DFT-r2SCAN predicts that CdBi$_2$GeO$_6$ [Pbcn] has a formation energy relative to the convex hull of 0.0 meV per atom, a cohesive energy (E$_{coh}$) of 4.15 eV atom⁻¹, a ρ$_{calc}$ of 7.74 g/cm3 and a formation energy per atom including spin-orbit coupling of -1.403 eV atom⁻¹. DFT-r2SCAN predicts that Nb$_{13}$NaO$_{33}$ [C2/m] has a formation energy relative to the convex hull of 8 meV per atom, a cohesive energy (E$_{coh}$) of 6.67 eV atom⁻¹ and a ρ$_{calc}$ of 4.40 g/cm3. DFT-r2SCAN gives CrAg$_3$O$_4$Cl [P4/nmm] a formation energy relative to the convex hull of 4 meV per atom, a cohesive energy (E$_{coh}$) of 3.80 eV atom⁻¹ and a ρ$_{calc}$ of 5.54 g/cm3. r2SCAN+U+rVV10 gives Fe2SnBr6Cl2 [P-3] a formation energy relative to the convex hull of 173 meV per atom, a ρ$_{calc}$ of 3.43 g/cm3 and a formation energy per atom including spin-orbit coupling of -0.721 eV atom⁻¹. DFT-r2SCAN gives CrPrO$_4$Cl [C2/m] (remark: 4f levels left out) a formation energy relative to the convex hull of 0.0 meV per atom and a ρ$_{calc}$ of 3.91 g/cm3. r2SCAN+rVV10 gives C12H12AlCl2N [P21] a formation energy relative to the convex hull of 177 meV per atom, a cohesive energy (E$_{coh}$) of 4.92 eV atom⁻¹ and a ρ$_{calc}$ of 1.45 g/cm3. r2SCAN+U predicts that Co$_3$K$_8$O$_8$ [C2/m] has a formation energy relative to the convex hull of 21 meV per atom and a ρ$_{calc}$ of 2.63 g/cm3. r2SCAN+U gives O3-CrKO$_2$ a formation energy relative to the convex hull of 0.0 meV per atom and a ρ$_{calc}$ of 4.25 g/cm3. r2SCAN+rVV10 predicts that UFr$_4$Se$_5$ [I4] has a formation energy relative to the convex hull of 34 meV per atom, a ρ$_{calc}$ of 6.15 g/cm3 and a formation energy per atom including spin-orbit coupling of -1.315 eV atom⁻¹. DFT-r2SCAN predicts that MoNp$_3$K$_4$O$_{12}$ [Im-3m] has a formation energy relative to the convex hull of 80 meV per atom, a cohesive energy (E$_{coh}$) of 5.59 eV atom⁻¹, a ρ$_{calc}$ of 6.39 g/cm3 and a formation energy per atom including spin-orbit coupling of -2.797 eV atom⁻¹. r2SCAN+U+rVV10 gives WCs$_2$Br$_2$Cl$_4$ [I4/mmm] a formation energy relative to the convex hull of 0.0 meV per atom and a ρ$_{calc}$ of 4.44 g/cm3. r2SCAN+rVV10 gives LiKSb$_2$Cl$_8$ [P-1] a formation energy relative to the convex hull of 58 meV per atom, a cohesive energy (E$_{coh}$) of 2.98 eV atom⁻¹, a ρ$_{calc}$ of 2.81 g/cm3 and a formation energy per atom including spin-orbit coupling of -1.419 eV atom⁻¹. DFT-r2SCAN predicts that Zr$_2$PbBa$_3$O$_9$ [P-3m1] has a formation energy relative to the convex hull of 0.0 meV per atom, a cohesive energy (E$_{coh}$) of 6.10 eV atom⁻¹, a ρ$_{calc}$ of 6.92 g/cm3 and a formation energy per atom including spin-orbit coupling of -3.025 eV atom⁻¹. DFT-r2SCAN predicts that KNa2AgO2 [Pnnm] has a formation energy relative to the convex hull of 8 meV per atom, a cohesive energy (E$_{coh}$) of 3.05 eV atom⁻¹ and a ρ$_{calc}$ of 3.47 g/cm3. DFT-r2SCAN gives La3LuBeS7 [P63] a formation energy relative to the convex hull of 95 meV per atom, a cohesive energy (E$_{coh}$) of 5.56 eV atom⁻¹ and a ρ$_{calc}$ of 4.82 g/cm3. r2SCAN+U gives TaTiBa$_2$O$_6$ [Immm] a formation energy relative to the convex hull of 0.0 meV per atom, a ρ$_{calc}$ of 7.34 g/cm3 and a formation energy per atom including spin-orbit coupling of -3.393 eV atom⁻¹. r2SCAN+rVV10 gives C$_{38}$H$_8$F$_{20}$Mo$_2$N$_2$O$_8$ [P-1] a formation energy relative to the convex hull of 365 meV per atom, a cohesive energy (E$_{coh}$) of 5.48 eV atom⁻¹ and a ρ$_{calc}$ of 2.24 g/cm3. r2SCAN+rVV10 gives Nb2SiS10 [P21212] a formation energy relative to the convex hull of 27 meV per atom, a cohesive energy (E$_{coh}$) of 4.52 eV atom⁻¹ and a ρ$_{calc}$ of 2.77 g/cm3. r2SCAN+U predicts that NpK$_6$O$_6$ [R-3] has a formation energy relative to the convex hull of 0.0 meV per atom and a ρ$_{calc}$ of 3.86 g/cm3. DFT-r2SCAN predicts that TiAg$_2$SiO$_5$ [P4/nmm] has a formation energy relative to the convex hull of 37 meV per atom, a cohesive energy (E$_{coh}$) of 5.39 eV atom⁻¹ and a ρ$_{calc}$ of 5.39 g/cm3. r2SCAN+rVV10 predicts that SrK$_2$CsCl$_5$ [Immm] has a formation energy relative to the convex hull of 74 meV per atom, a cohesive energy (E$_{coh}$) of 3.69 eV atom⁻¹ and a ρ$_{calc}$ of 2.51 g/cm3. r2SCAN+rVV10 gives MnTlSbS$_3$ [P2$_1$/m] a formation energy relative to the convex hull of 52 meV per atom, a cohesive energy (E$_{coh}$) of 3.57 eV atom⁻¹, a ρ$_{calc}$ of 4.99 g/cm3 and a formation energy per atom including spin-orbit coupling of -0.565 eV atom⁻¹. r2SCAN+rVV10 gives AuSbSe$_3$ [C2/m] a formation energy relative to the convex hull of 58 meV per atom, a cohesive energy (E$_{coh}$) of 3.07 eV atom⁻¹, a ρ$_{calc}$ of 6.85 g/cm3 and a formation energy per atom including spin-orbit coupling of -0.120 eV atom⁻¹. r2SCAN+U predicts that Ta$_2$Mg$_2$CuO$_8$ [C2/c] has a formation energy relative to the convex hull of 55 meV per atom, a ρ$_{calc}$ of 6.93 g/cm3 and a formation energy per atom including spin-orbit coupling of -2.789 eV atom⁻¹.